DFT results

C₁₆H₁₄F₃N₅O (No. 4) was studied in r²SCAN+rVV10, where its E above hull equals 327 meV atom⁻¹, its atomization energy per atom equals 4.96 eV per atom and its crystallographic density D_x equals 1.56 g/cm3. Na6Mn3Br14 (P3) was studied in r²SCAN+U+rVV10, where its E above hull equals 75 meV atom⁻¹ and its crystallographic density D_x equals 3.49 g/cm3. Within r²SCAN+rVV10, C₁₂H₁₅ClFN (No. 4) is found to have an E above hull of 219 meV atom⁻¹, an atomization energy per atom of 4.63 eV per atom and a crystallographic density D_x of 1.30 g/cm3. Sr₂AlGeP (No. 11) was studied in r²SCAN+rVV10, where its E above hull equals 47 meV atom⁻¹, its atomization energy per atom equals 3.92 eV per atom and its crystallographic density D_x equals 3.58 g/cm3. Ra2Ti6O11N2 (Cm) was studied in DFT-r2SCAN, where its E above hull equals 14 meV atom⁻¹, its atomization energy per atom equals 6.48 eV per atom, its crystallographic density D_x equals 5.69 g/cm3 and its ΔH_f (incl. SOC) equals -3.061 eV per atom. K2ZrWN4 (I-4) was studied in DFT-r2SCAN, where its E above hull equals 0.0 meV atom⁻¹, its atomization energy per atom equals 5.30 eV per atom, its crystallographic density D_x equals 4.56 g/cm3 and its ΔH_f (incl. SOC) equals -0.980 eV per atom. Within DFT-r2SCAN, LiLaPH (No. 129) is found to have an E above hull of 5 meV atom⁻¹, an atomization energy per atom of 3.95 eV per atom and a crystallographic density D_x of 4.37 g/cm3. manganese(IV) carbonate (No. 14) was studied in r²SCAN+U, where its E above hull equals 50 meV atom⁻¹ and its crystallographic density D_x equals 3.21 g/cm3. Cs2NaAmCl6 (Fm-3m) was studied in r²SCAN+rVV10, where its E above hull equals 0.0 meV atom⁻¹, its atomization energy per atom equals 3.70 eV per atom, its crystallographic density D_x equals 3.97 g/cm3 and its ΔH_f (incl. SOC) equals -2.395 eV per atom. Experimentally, it has a formation enthalpy of -2315.8 kJ/mol, or -2.4002 eV/atom (single crystal, 298.15 K). Rb₂LiAlBr₆ (No. 164) was studied in r²SCAN+rVV10, where its E above hull equals 13 meV atom⁻¹, its atomization energy per atom equals 3.28 eV per atom and its crystallographic density D_x equals 3.91 g/cm3. YAuTe₂ (No. 9) was studied in r²SCAN+rVV10, where its E above hull equals 91 meV atom⁻¹, its atomization energy per atom equals 4.27 eV per atom, its crystallographic density D_x equals 7.45 g/cm3 and its ΔH_f (incl. SOC) equals -0.971 eV per atom. Within DFT-r2SCAN, KLiSnF₆ (No. 163) is found to have an E above hull of 14 meV atom⁻¹, an atomization energy per atom of 4.19 eV per atom, a crystallographic density D_x of 3.29 g/cm3 and a ΔH_f (incl. SOC) of -2.973 eV per atom. C₂H₆N₂O (No. 14) was studied in r²SCAN+rVV10, where its E above hull equals 64 meV atom⁻¹, its atomization energy per atom equals 4.24 eV per atom and its crystallographic density D_x equals 1.46 g/cm3. Gd₂SeCl₄ (No. 15) was studied in DFT-r2SCAN, where its E above hull equals 7 meV atom⁻¹, its atomization energy per atom equals 4.74 eV per atom and its crystallographic density D_x equals 5.08 g/cm3. C₃H₂Cl₃N₃ (No. 14) was studied in r²SCAN+rVV10, where its E above hull equals 220 meV atom⁻¹, its atomization energy per atom equals 4.27 eV per atom and its crystallographic density D_x equals 1.93 g/cm3. thallium indium disulfide (No. 166) was studied in DFT-r2SCAN, where its E above hull equals 0.0 meV atom⁻¹, its atomization energy per atom equals 3.30 eV per atom, its crystallographic density D_x equals 6.56 g/cm3 and its ΔH_f (incl. SOC) equals -0.662 eV per atom. copper(II) tantalate (No. 12) was studied in DFT-r2SCAN, where its E above hull equals 86 meV atom⁻¹, its atomization energy per atom equals 6.58 eV per atom, its crystallographic density D_x equals 8.00 g/cm3 and its ΔH_f (incl. SOC) equals -2.486 eV per atom. Within r²SCAN+rVV10, KLaP₂Se₆ (No. 14) is found to have an E above hull of 0.0 meV atom⁻¹, an atomization energy per atom of 3.86 eV per atom and a crystallographic density D_x of 4.38 g/cm3. Fe₃OF₅ (No. 12) was studied in r²SCAN+U, where its E above hull equals 14 meV atom⁻¹ and its crystallographic density D_x equals 4.37 g/cm3. Cs2TlCa2F7 (I4/mmm) was studied in DFT-r2SCAN, where its E above hull equals 36 meV atom⁻¹, its atomization energy per atom equals 4.54 eV per atom, its crystallographic density D_x equals 4.79 g/cm3 and its ΔH_f (incl. SOC) equals -3.378 eV per atom. C₁₂H₁₄N₂O₆S (No. 15) was studied in r²SCAN+rVV10, where its E above hull equals 240 meV atom⁻¹, its atomization energy per atom equals 4.79 eV per atom and its crystallographic density D_x equals 1.60 g/cm3. V₂O₃F (No. 63) was studied in r²SCAN+U, where its E above hull equals 0.0 meV atom⁻¹ and its crystallographic density D_x equals 4.32 g/cm3. Experimentally, V2O3F (rutile, P42/mnm) has a density of 4.57 g/cm³ (X-ray density, X-ray cell). Within r²SCAN+rVV10, CsAlP₂Se₃S₄ (No. 5) is found to have an E above hull of 3 meV atom⁻¹, an atomization energy per atom of 3.60 eV per atom and a crystallographic density D_x of 3.29 g/cm3. LaTcO4Cl (C2/m) was studied in DFT-r2SCAN, where its E above hull equals 29 meV atom⁻¹, its atomization energy per atom equals 5.60 eV per atom and its crystallographic density D_x equals 4.13 g/cm3.